Computed values

[HSE] BiIn15La15O48Tl (space group P1): unit-cell volume (80 atoms) = 1128 Å³, volume per atom = 14.10 Å³
[mBEEF] AgAl2Pt2Ru (space group P-4m2): unit-cell volume = 103.1 Å³, number of formula units Z = 1
[GGA-PBE] CuPt-ordered AsGa2P: unit-cell volume (hexagonal axes) = 267.0 Å³, number of formula units Z = 3
[r2SCAN+rVV10] Au3Ba2CuSb4 (space group P-4m2): unit-cell volume (10 atoms) = 257.4 Å³
[optPBE-vdW] Pb5Se6Zn (space group C2/m): unit-cell volume = 689.4 Å³, number of formula units Z = 2, volume per atom = 28.72 Å³
[GGA-PBEsol] Al2Ni3Si (space group P-3m1): unit-cell volume = 68.16 Å³, number of atoms in the cell = 6
[GGA-PBEsol] zirconium germanate (space group C2/m): unit-cell volume = 310.8 Å³, number of atoms in the cell = 24
[GGA-PBEsol] Fe2GeSn (space group P4/mmm): unit-cell volume (4 atoms) = 53.01 Å³
[PET-OMat-S+D3(BJ) (machine-learned potential)] ZrSn2S6 (space group C2/m): unit-cell volume = 404.0 Å³, number of formula units Z = 2
[GGA-PBEsol] NbS4Ti (space group Pmn21): unit-cell volume (Z = 2) = 221.6 Å³
[r2SCAN+rVV10] CaFH2Rb (space group P4/mmm): unit-cell volume = 88.50 Å³, number of atoms in the cell = 5
[r²SCAN] BaF4Pd (space group I4/mcm): unit-cell volume (24 atoms) = 415.7 Å³
[r²SCAN] Mo5Si2 (space group P42/mmc): unit-cell volume (56 atoms) = 812.6 Å³, volume per atom = 14.51 Å³
[GGA-PBEsol] IrNbPb (space group F-43m): unit-cell volume = 243.9 Å³, number of atoms in the cell = 12
[GGA-PBEsol] layered LiO2Rh (space group R-3m): unit-cell volume (hexagonal axes) = 111.7 Å³, number of atoms in the cell = 12
[r2SCAN+rVV10] Ba3Al2N4 (space group Pnna): unit-cell volume (Z = 4) = 629.3 Å³
[r²SCAN] CaGe4Mn4Sr (space group Cmmm): unit-cell volume (20 atoms) = 403.4 Å³
[GGA-PBEsol] HfNi2Si2 (space group I4/mmm): unit-cell volume (10 atoms) = 132.3 Å³, volume per atom = 13.23 Å³
[r²SCAN] CuGaMg6 (space group I4/mmm): unit-cell volume = 314.6 Å³, number of formula units Z = 2
[optB88-vdW] zirconium monogermanide (space group Cmcm): unit-cell volume (Z = 4) = 153.7 Å³
[GGA-PBEsol] Ag5Au (space group Pmmm): unit-cell volume = 100.1 Å³, number of formula units Z = 1, volume per atom = 16.69 Å³
[GGA-PBEsol] Cs2Hg3S8Sn2 (space group P-1): unit-cell volume (Z = 1) = 434.5 Å³
[r²SCAN] AlBaCdPt2 (space group I-4m2): unit-cell volume (10 atoms) = 225.1 Å³
[HSE] BaCl6NiZn (space group P312): unit-cell volume (Z = 1) = 237.0 Å³, volume per atom = 26.33 Å³